Within r²SCAN, Pd2Ta3 [#139] is found to have a ρ × λ parallel to the c axis of 20.70 10⁻¹⁶ Ω m².